Ru₇Si₆Zr₄ in No. 229
functional: N12
DOS near E_F (about ±0.4 eV): 0.695 states/eV per atom

Cd₃InMg₃ in No. 146, start: r²SCAN
functional: G₀W₀@r2SCAN
G0W0 electron lifetime at 2 eV: 10.9 fs
electron IMFP at 2 eV (G0W0): 12.2 nm
τ_h at 2 eV (G₀W₀): 7.6 fs
hole IMFP at 2 eV (G0W0): 7.8 nm
electron IMFP at 5 eV (G0W0): 2.7 nm

Na₃Tl₅ in No. 139
functional: r2SCAN meta-GGA
D(E_F) with spin-orbit interaction: 0.41 per eV per atom

AsBr₃Zn₃ in No. 6
functional: r2SCAN+rVV10
Zn 3d orbital occupancy per atom: 10
mean energy of the filled zinc 3d states measured from the valence band edge: -6.91 eV
As 4s orbital occupancy per atom: 1.8
mean energy of the filled arsenic 4s states measured from the valence band edge: -10.55 eV
As 4p orbital occupancy per atom: 4.7
mean energy of the filled arsenic 4p states measured from the valence band edge: -2.04 eV

vacancy-ordered double perovskite Cs₂I₆Te
functional: r2SCAN+rVV10
conduction-band density-of-states effective mass: 0.71 m_0
electron effective density of states (Nc) at room temperature: 1.5e+19 per cm³
energy separation to the next conduction band: 1.27 eV
hole mass: 1.3 m_0
valence band DOS mass: 8.1 m_0
effective density of states at the valence band edge at room temperature: 5.8e+20 per cm³

BaBiHfNaO₆ in No. 216
functional: HSE06 hybrid DFT
calculated minimum direct band gap: 3.16 eV
calculated band gap in the presence of spin-orbit coupling: 3.18 eV
calculated spin-orbit-corrected direct band-gap energy: 3.21 eV

F₆LiPuRb₂ in No. 225
functional: r2SCAN+U
average Rb Bader charge: 0.90 e
average Li Bader charge: 0.93 e
average Pu Bader charge: 2.24 e
average F Bader charge: -0.83 e

ordered In₀.₂₅Ga₀.₇₅N in No. 156
functional: r2SCAN meta-GGA
1D u_rms(In) at 298 K: 0.069 Å
1D u_rms(Ga) at 298 K: 0.062 Å
1D u_rms(N) at 298 K: 0.068 Å